* CsBaB3O6 (space group P321): r²SCAN energy above the ground-state hull 3 meV/atom, E_coh 6.21 eV/atom, density 3.88 g cm⁻³
* ZrNb4CrC6 (space group P2/m), neutral C interstitial, 24-atom cell, from the pure elements: HSE06 (remark: not the ground state; doubtful: it includes the strain energy of another functional's geometry) defect formation enthalpy ΔHf 3.55 eV